{"formula": "C14H12O2Se", "sg": "C2/c", "xc": "r²SCAN+rVV10", "m_e* (DOS) [mₑ]": 6.7, "N_C (300 K) [per cm³]": 4.4e+20, "E_CB2 − E_CB1 [eV]": 0.02, "hole mass [mₑ]": 6.6, "hole density-of-states effective mass [mₑ]": 7.7, "effective valence band density of states (300 K) [per cm³]": 5.3e+20}
{"formula": "orthorhombic Mg6Sn2Si", "sg": "Immm, No. 71", "xc": "r²SCAN", "m_e* (DOS) [mₑ]": 0.60, "N_C (300 K) [per cm³]": 1.2e+19, "E_CB2 − E_CB1 [eV]": 0.02, "hole mass [mₑ]": 0.29, "hole density-of-states effective mass [mₑ]": 0.70, "effective valence band density of states (300 K) [per cm³]": 1.5e+19}
{"formula": "monoclinic BaAgAuF6", "sg": "C2, No. 5", "xc": "r²SCAN", "m_e* (DOS) [mₑ]": 9.3, "N_C (300 K) [per cm³]": 7.1e+20, "E_CB2 − E_CB1 [eV]": 2.71, "hole mass [mₑ]": 1.9, "hole density-of-states effective mass [mₑ]": 2.8, "effective valence band density of states (300 K) [per cm³]": 1.2e+20}
{"formula": "InV(PO4)2", "sg": "C2/m", "xc": "r²SCAN+U", "m_e* (DOS) [mₑ]": 23, "N_C (300 K) [per cm³]": 2.7e+21, "splitting between the lowest CB and the next like-spin CB [eV]": 1.29, "hole mass [mₑ]": 17, "hole density-of-states effective mass [mₑ]": 12, "effective valence band density of states (300 K) [per cm³]": 1.1e+21}
{"formula": "rhombohedral CsPb2NpO6", "sg": "R3, No. 146", "xc": "r²SCAN", "m_e* (DOS) [mₑ]": 36, "N_C (300 K) [per cm³]": 5.5e+21, "E_CB2 − E_CB1 [eV]": 0.80, "hole mass [mₑ]": 1.7, "hole density-of-states effective mass [mₑ]": 7.3, "effective valence band density of states (300 K) [per cm³]": 5e+20}
{"formula": "rhombohedral Rb4RuH6", "sg": "R-3c, No. 167", "xc": "r²SCAN", "m_e* (DOS) [mₑ]": 0.55, "N_C (300 K) [per cm³]": 1e+19, "E_CB2 − E_CB1 [eV]": 0.93, "hole mass [mₑ]": 4.6, "hole density-of-states effective mass [mₑ]": 7.9, "effective valence band density of states (300 K) [per cm³]": 5.6e+20}
{"formula": "monoclinic Y3CuSe6", "sg": "P21/m, No. 11", "xc": "r²SCAN", "m_e* (DOS) [mₑ]": 0.93, "N_C (300 K) [per cm³]": 2.2e+19, "E_CB2 − E_CB1 [eV]": 0.03, "hole mass [mₑ]": 0.91, "hole density-of-states effective mass [mₑ]": 1.8, "effective valence band density of states (300 K) [per cm³]": 6e+19}
{"formula": "rhombohedral UHICl", "sg": "R3m, No. 160", "xc": "r²SCAN+rVV10", "m_e* (DOS) [mₑ]": 3.2, "N_C (300 K) [per cm³]": 1.4e+20, "splitting between the lowest CB and the next like-spin CB [eV]": 0.02, "hole mass [mₑ]": 29, "hole density-of-states effective mass [mₑ]": 18, "effective valence band density of states (300 K) [per cm³]": 1.9e+21}
{"formula": "monoclinic Li2Rh2GeO6", "sg": "C2/m, No. 12", "xc": "r²SCAN", "m_e* (DOS) [mₑ]": 4.1, "N_C (300 K) [per cm³]": 2.1e+20, "E_CB2 − E_CB1 [eV]": 0.29, "hole mass [mₑ]": 3.9, "hole density-of-states effective mass [mₑ]": 6.3, "effective valence band density of states (300 K) [per cm³]": 4e+20}
{"formula": "orthorhombic KAuPuS3", "sg": "Cmcm, No. 63", "xc": "r²SCAN+rVV10", "m_e* (DOS) [mₑ]": 5.3, "N_C (300 K) [per cm³]": 3.1e+20, "splitting between the lowest CB and the next like-spin CB [eV]": 0.00, "hole mass [mₑ]": 1.6, "hole density-of-states effective mass [mₑ]": 2.7, "effective valence band density of states (300 K) [per cm³]": 1.1e+20}
{"formula": "tetragonal BaMnPF", "sg": "P4/nmm, No. 129", "xc": "r²SCAN", "m_e* (DOS) [mₑ]": 7.5, "N_C (300 K) [per cm³]": 5.2e+20, "splitting between the lowest CB and the next like-spin CB [eV]": 0.00, "hole mass [mₑ]": 0.81, "hole density-of-states effective mass [mₑ]": 3.3, "effective valence band density of states (300 K) [per cm³]": 1.5e+20}
{"formula": "Sr2OI2", "sg": "Ibam", "xc": "r²SCAN+rVV10", "m_e* (DOS) [mₑ]": 0.52, "N_C (300 K) [per cm³]": 9.4e+18, "E_CB2 − E_CB1 [eV]": 1.17, "hole mass [mₑ]": 1.4, "hole density-of-states effective mass [mₑ]": 3.2, "effective valence band density of states (300 K) [per cm³]": 1.4e+20}
{"formula": "rhombohedral Y3RuO6", "sg": "R-3, No. 148", "xc": "r²SCAN", "m_e* (DOS) [mₑ]": 6.5, "N_C (300 K) [per cm³]": 4.1e+20, "splitting between the lowest CB and the next like-spin CB [eV]": 0.00, "spin splitting between the conduction band edges [eV]": 1.58, "hole mass [mₑ]": 19, "hole density-of-states effective mass [mₑ]": 6.9}
{"formula": "monoclinic Na3DyTm2Te6", "sg": "C2/m, No. 12", "xc": "r²SCAN+rVV10", "m_e* (DOS) [mₑ]": 1.3, "N_C (300 K) [per cm³]": 3.7e+19, "E_CB2 − E_CB1 [eV]": 0.31, "hole mass [mₑ]": 0.50, "hole density-of-states effective mass [mₑ]": 1.1, "effective valence band density of states (300 K) [per cm³]": 2.7e+19}
{"formula": "rhombohedral Rb2K2BeAs2", "sg": "R-3m, No. 166", "xc": "r²SCAN+rVV10", "m_e* (DOS) [mₑ]": 0.29, "N_C (300 K) [per cm³]": 3.9e+18, "E_CB2 − E_CB1 [eV]": 1.79, "hole mass [mₑ]": 2.7, "hole density-of-states effective mass [mₑ]": 6.3, "effective valence band density of states (300 K) [per cm³]": 4e+20}
{"formula": "monoclinic Zn3SbI3", "sg": "Pm, No. 6", "xc": "r²SCAN+rVV10", "m_e* (DOS) [mₑ]": 0.23, "N_C (300 K) [per cm³]": 2.7e+18, "E_CB2 − E_CB1 [eV]": 0.20, "hole mass [mₑ]": 0.33, "hole density-of-states effective mass [mₑ]": 0.69, "effective valence band density of states (300 K) [per cm³]": 1.4e+19}
{"formula": "triclinic Rb2Cr2O7", "sg": "P-1, No. 2", "xc": "r²SCAN", "m_e* (DOS) [mₑ]": 17, "N_C (300 K) [per cm³]": 1.7e+21, "E_CB2 − E_CB1 [eV]": 0.00, "hole density-of-states effective mass [mₑ]": 21, "effective valence band density of states (300 K) [per cm³]": 2.3e+21, "energy separation between the two highest valence bands [eV]": 0.04}
{"formula": "triclinic C12H30N2O14", "sg": "P-1, No. 2", "xc": "r²SCAN+rVV10", "m_e* (DOS) [mₑ]": 30, "N_C (300 K) [per cm³]": 4.1e+21, "E_CB2 − E_CB1 [eV]": 0.00, "hole density-of-states effective mass [mₑ]": 20, "effective valence band density of states (300 K) [per cm³]": 2.2e+21, "energy separation between the two highest valence bands [eV]": 0.08}
{"formula": "trigonal Ba3ZnNb2O9", "sg": "P-3m1, No. 164", "xc": "r²SCAN", "m_e* (DOS) [mₑ]": 1.2, "N_C (300 K) [per cm³]": 3.1e+19, "E_CB2 − E_CB1 [eV]": 0.11, "hole mass [mₑ]": 1.7, "hole density-of-states effective mass [mₑ]": 4.7, "effective valence band density of states (300 K) [per cm³]": 2.5e+20}
{"formula": "Rb2Zn2Si8O19", "sg": "C2", "xc": "r²SCAN", "m_e* (DOS) [mₑ]": 0.53, "N_C (300 K) [per cm³]": 9.6e+18, "E_CB2 − E_CB1 [eV]": 1.34, "hole mass [mₑ]": 10, "hole density-of-states effective mass [mₑ]": 13, "effective valence band density of states (300 K) [per cm³]": 1.2e+21}
{"formula": "hexagonal BaCa2In6O12", "sg": "P-6, No. 174", "xc": "r²SCAN", "m_e* (DOS) [mₑ]": 0.28, "N_C (300 K) [per cm³]": 3.7e+18, "E_CB2 − E_CB1 [eV]": 1.10, "hole mass [mₑ]": 5.0, "hole density-of-states effective mass [mₑ]": 11, "effective valence band density of states (300 K) [per cm³]": 9.4e+20}
{"formula": "monoclinic RbP2IO8", "sg": "C2/m, No. 12", "xc": "r²SCAN", "m_e* (DOS) [mₑ]": 5.6, "N_C (300 K) [per cm³]": 3.4e+20, "E_CB2 − E_CB1 [eV]": 0.40, "hole mass [mₑ]": 2.9, "hole density-of-states effective mass [mₑ]": 6.4, "effective valence band density of states (300 K) [per cm³]": 4.1e+20}
{"formula": "triclinic C10H18AgN3O6", "sg": "P-1, No. 2", "xc": "r²SCAN+rVV10", "m_e* (DOS) [mₑ]": 12, "N_C (300 K) [per cm³]": 1.1e+21, "E_CB2 − E_CB1 [eV]": 0.04, "hole mass [mₑ]": 5.5, "hole density-of-states effective mass [mₑ]": 6.6, "effective valence band density of states (300 K) [per cm³]": 4.3e+20}
{"formula": "monoclinic La13Gd3O24", "sg": "C2, No. 5", "xc": "r²SCAN", "m_e* (DOS) [mₑ]": 0.59, "N_C (300 K) [per cm³]": 1.2e+19, "splitting between the lowest CB and the next like-spin CB [eV]": 0.32, "spin splitting between the conduction band edges [eV]": 0.02, "hole mass [mₑ]": 9.0, "hole density-of-states effective mass [mₑ]": 7.2}